Computed values

With r²SCAN, we obtain for vanadium cobalt arsenide (VCoAs) (Pnma) a S_vib at 50 K of 3.0 J/(mol K), a S_vib at 100 K of 17.4 J/(mol K), a S_vib at 200 K of 51.0 J/(mol K), a S_vib at 298 K of 76.8 J/(mol K), a S_vib at 600 K of 126.3 J/(mol K) and a S_vib at 1000 K of 163.8 J/(mol K).

Calculations on strontium beryllium nitride (SrBe2N2) (I4/mcm) with r²SCAN yield a S_vib at 50 K of 4.0 J/(mol K), a S_vib at 100 K of 18.0 J/(mol K), a S_vib at 200 K of 47.5 J/(mol K), a S_vib at 298 K of 74.5 J/(mol K), a S_vib at 600 K of 140.0 J/(mol K) and a S_vib at 1000 K of 197.5 J/(mol K).

With r²SCAN, we obtain for cubic Laves phase Ni2La a S_vib at 50 K of 16.5 J/(mol K), a S_vib at 100 K of 46.5 J/(mol K), a S_vib at 200 K of 90.3 J/(mol K), a S_vib at 298 K of 118.8 J/(mol K), a S_vib at 600 K of 170.1 J/(mol K) and a S_vib at 1000 K of 207.9 J/(mol K). In the lab, Ni2La (phase not stated) shows a standard entropy of 121.95 J/(mol K) (298.15 K, heat capacity integration).

With r²SCAN, we obtain for scandium selenide (Sc2Se3) (Immm) a S_vib at 50 K of 17.5 J/(mol K), a S_vib at 100 K of 58.5 J/(mol K), a S_vib at 200 K of 126.0 J/(mol K), a S_vib at 298 K of 171.5 J/(mol K), a S_vib at 600 K of 256.0 J/(mol K) and a S_vib at 1000 K of 319.0 J/(mol K).